Computed values

When NbSc₆Te₂ (space group P6̄2m, #189) is calculated with DFT-r2SCAN, the energy above hull is 16 meV/atom, the cohesive energy is 4.51 eV/atom, the states at Fermi level is 0.86 per eV per atom, the unenhanced Sommerfeld coefficient is 18.18 mJ/(mol K²), the density is 4.88 g/cm³ and the formation energy with spin-orbit coupling is -0.599 eV/atom. When amorphous 90.1SiO₂-9.9P₂O₅ (mol%) is calculated with r²SCAN+rVV10 (remark: a learned potential made the glass), the vibrational entropy at 300 K is 1.71 k_B per atom and the zero-point energy is 105 meV/atom. We ran PBEsol+DMFT on AlFe₂S₂ (space group I4/mmm, #139) (in the Fe₂TlS₂ lattice) and found that its electronic heat capacity coefficient γ is 4.705 mJ/(mol K²). When CN₄Ti₂ (space group P3̄m1, #164) is calculated with DFT-r2SCAN, the lowest optical phonon at the zone centre (negative if imaginary) is 170.9 cm⁻¹, the mean linear thermal expansion coefficient at 300 K is 7.308 10⁻⁶/K, the thermal expansion coefficient across the c axis at 300 K is 8.643 10⁻⁶/K, the thermal expansion coefficient along the c axis at 300 K is 4.638 10⁻⁶/K, the mean Grüneisen parameter at 300 K is 1.549 and the heat capacity at constant pressure at 300 K is 116.20 J/(mol K). We ran PBEsol+DMFT on BaNi₂Rh₃ (space group P6/mmm, #191) and found that its electronic heat capacity coefficient γ is 26.718 mJ/(mol K²). We ran DFT-r2SCAN on Sc2VPd9 (space group P4/mmm) and found that its energy above hull is 0.0 meV/atom, its cohesive energy is 4.81 eV/atom, its states at Fermi level is 0.43 per eV per atom, its unenhanced Sommerfeld coefficient is 12.0 mJ/(mol K²) and its density is 9.95 g/cm³. When IrSe₂ (iridium diselenide) (space group C2/m, #12) is calculated with DFT-r2SCAN, the energy above hull is 25 meV/atom, the cohesive energy is 4.45 eV/atom, the states at Fermi level is 0.22 per eV per atom, the unenhanced Sommerfeld coefficient is 1.59 mJ/(mol K²), the density is 9.93 g/cm³ and the formation energy with spin-orbit coupling is -0.386 eV/atom. When stannite-type CZTSe (Cu2ZnSnSe4) is calculated with DFT-r2SCAN, the isochoric heat capacity (50 K) is 74.4 J/(mol K), the isochoric heat capacity (100 K) is 140.0 J/(mol K), the isochoric heat capacity (200 K) is 180.8 J/(mol K), the isochoric heat capacity (298 K) is 190.4 J/(mol K), the isochoric heat capacity (600 K) is 197.6 J/(mol K) and the isochoric heat capacity (1000 K) is 198.4 J/(mol K). We ran DFT-r2SCAN on BaGeIrO₆ (space group P312, #149) and found that its isochoric heat capacity (50 K) is 34.2 J/(mol K), its isochoric heat capacity (100 K) is 72.9 J/(mol K), its isochoric heat capacity (200 K) is 132.3 J/(mol K), its isochoric heat capacity (298 K) is 168.3 J/(mol K), its isochoric heat capacity (600 K) is 207.0 J/(mol K) and its isochoric heat capacity (1000 K) is 217.8 J/(mol K). We ran DFT-r2SCAN on Ac3Ru2O10 (space group C2/m) and found that its energy above hull is 0.0 meV/atom, its cohesive energy is 5.90 eV/atom, its states at Fermi level is 0.25 per eV per atom, its unenhanced Sommerfeld coefficient is 8.7 mJ/(mol K²), its density is 8.23 g/cm³ and its formation energy with spin-orbit coupling is -2.455 eV/atom. When Ba₂InRh₃Sn₄ (space group P4̄m2, #115) is calculated with DFT-r2SCAN, the energy above hull is 96 meV/atom, the cohesive energy is 4.15 eV/atom, the states at Fermi level is 0.68 per eV per atom, the unenhanced Sommerfeld coefficient is 16.1 mJ/(mol K²), the density is 7.89 g/cm³ and the formation energy with spin-orbit coupling is -0.565 eV/atom. When Mg2PdPt6 (space group P42/mnm) is calculated with DFT-r2SCAN, the energy above hull is 49 meV/atom, the cohesive energy is 5.13 eV/atom, the states at Fermi level is 0.52 per eV per atom, the unenhanced Sommerfeld coefficient is 10.98 mJ/(mol K²), the density is 15.99 g/cm³ and the formation energy with spin-orbit coupling is -0.486 eV/atom. We ran r²SCAN+U on Ba₂FeO₆Ru (space group Fm3̄m, #225) and found that its vibrational entropy (50 K) is 13 J/(mol K), its vibrational entropy (100 K) is 56 J/(mol K), its vibrational entropy (200 K) is 148 J/(mol K), its vibrational entropy (298 K) is 224 J/(mol K), its vibrational entropy (600 K) is 381 J/(mol K) and its vibrational entropy (1000 K) is 504 J/(mol K). When CsCl-type LiPd (space group Pm-3m) is calculated with PET-OMAD-S (machine-learned potential), the mean linear thermal expansion coefficient at 300 K is 19.86 10⁻⁶/K, the mean Grüneisen parameter at 300 K is 1.745, the heat capacity at constant pressure at 300 K is 44.24 J/(mol K) and the entropy at 298.15 K is 56.24 J/(mol K). We ran DFT-r2SCAN on AuNb₅ (space group Cmmm, #65) and found that its energy above hull is 27 meV/atom, its cohesive energy is 6.00 eV/atom, its states at Fermi level is 0.83 per eV per atom, its unenhanced Sommerfeld coefficient is 11.76 mJ/(mol K²), its density is 10.3 g/cm³ and its formation energy with spin-orbit coupling is -0.091 eV/atom. We ran DFT-r2SCAN on In₄Pt₂Sr (space group Pnma, #62) and found that its energy above hull is 20 meV/atom, its cohesive energy is 3.95 eV/atom, its states at Fermi level is 0.40 per eV per atom, its unenhanced Sommerfeld coefficient is 6.65 mJ/(mol K²), its density is 9.95 g/cm³ and its formation energy with spin-orbit coupling is -0.681 eV/atom. When Mn₄PdZr₅ (space group P4/mmm, #123) is calculated with DFT-r2SCAN, the energy above hull is 106 meV/atom, the cohesive energy is 4.69 eV/atom, the states at Fermi level is 0.70 per eV per atom, the unenhanced Sommerfeld coefficient is 16.4 mJ/(mol K²) and the density is 6.88 g/cm³. When AlPd₅Y₃ (space group Imma, #74) is calculated with DFT-r2SCAN, the energy above hull is 2 meV/atom, the cohesive energy is 4.99 eV/atom, the states at Fermi level is 0.54 per eV per atom, the unenhanced Sommerfeld coefficient is 11.43 mJ/(mol K²) and the density is 7.89 g/cm³. When takedaite (calcium orthoborate) (Ca3(BO3)2) is calculated with DFT-r2SCAN, the isochoric heat capacity (50 K) is 23 J/(mol K), the isochoric heat capacity (100 K) is 76 J/(mol K), the isochoric heat capacity (200 K) is 147 J/(mol K), the isochoric heat capacity (298 K) is 185 J/(mol K), the isochoric heat capacity (600 K) is 238 J/(mol K) and the isochoric heat capacity (1000 K) is 258 J/(mol K). In experiments on it, the heat capacity is 187.8 J/(mol K) (298 K). When Y6P5S (space group C2/m) is calculated with DFT-r2SCAN, the energy above hull is 0.0 meV/atom, the cohesive energy is 5.71 eV/atom, the states at Fermi level is 0.16 per eV per atom, the unenhanced Sommerfeld coefficient is 4.6 mJ/(mol K²) and the density is 4.41 g/cm³. When RuWO5 (space group Amm2) is calculated with PBEsol+DMFT, the electronic heat capacity coefficient γ is 5.719 mJ/(mol K²). When SnMoS3Te (space group P3m1) is calculated with PBEsol+DMFT, the electronic heat capacity coefficient γ is 1.764 mJ/(mol K²). We ran PBEsol+DMFT on Zr3PtPdNiAl3 (space group P-6) and found that its electronic heat capacity coefficient γ is 6.534 mJ/(mol K²). We ran DFT-r2SCAN on AgGa₃Pt₁₂ (space group P4/mmm, #123) and found that its energy above hull is 43 meV/atom, its cohesive energy is 5.30 eV/atom, its states at Fermi level is 0.90 per eV per atom, its unenhanced Sommerfeld coefficient is 33.8 mJ/(mol K²), its density is 18.25 g/cm³ and its formation energy with spin-orbit coupling is -0.300 eV/atom. When CoFe₄IrSi₂ (space group P4̄m2, #115) is calculated with DFT-r2SCAN, the energy above hull is 22 meV/atom, the cohesive energy is 5.32 eV/atom, the states at Fermi level is 0.40 per eV per atom, the unenhanced Sommerfeld coefficient is 7.60 mJ/(mol K²), the density is 9.58 g/cm³ and the formation energy with spin-orbit coupling is -0.339 eV/atom. We ran DFT-r2SCAN on GaLa₂Pd₄Zn₃ (space group P4̄m2, #115) and found that its energy above hull is 29 meV/atom, its cohesive energy is 3.87 eV/atom, its states at Fermi level is 0.54 per eV per atom, its unenhanced Sommerfeld coefficient is 12.8 mJ/(mol K²) and its density is 8.31 g/cm³. When Rh₂RuSc₄ (space group R3̄m, #166) is calculated with DFT-r2SCAN, the energy above hull is 83 meV/atom, the cohesive energy is 5.50 eV/atom, the states at Fermi level is 0.56 per eV per atom, the unenhanced Sommerfeld coefficient is 9.31 mJ/(mol K²) and the density is 6.22 g/cm³. When ordered Sn₀.₂₅Ge₀.₅Si₀.₂₅ (space group I4̄2d, #122) is calculated with DFT-r2SCAN, the vibrational entropy (50 K) is 3.6 J/(mol K), the vibrational entropy (100 K) is 10.4 J/(mol K), the vibrational entropy (200 K) is 22.3 J/(mol K), the vibrational entropy (298 K) is 30.9 J/(mol K), the vibrational entropy (600 K) is 47.4 J/(mol K) and the vibrational entropy (1000 K) is 59.9 J/(mol K). We ran PBEsol+DMFT on AlTiZr₂ (space group P4/mmm, #123) and found that its electronic heat capacity coefficient γ is 11.700 mJ/(mol K²). When Ba₂CaO₆Pa (space group P2₁/c, #14) is calculated with DFT-r2SCAN, the energy above hull is 49 meV/atom, the cohesive energy is 6.20 eV/atom, the states at Fermi level is 0.45 per eV per atom, the unenhanced Sommerfeld coefficient is 10.7 mJ/(mol K²), the density is 6.35 g/cm³ and the formation energy with spin-orbit coupling is -3.272 eV/atom. When Co₂N (dicobalt nitride) (space group Pnnm, #58) (+3.6% [010]/[100] shear strain) is calculated with PBEsol+DMFT, the electronic heat capacity coefficient γ is 14.688 mJ/(mol K²). We ran PBEsol+DMFT on Sr₂CuO₃ (distrontium cuprate) (space group Immm, #71) and found that its electronic heat capacity coefficient γ is 2.772 mJ/(mol K²).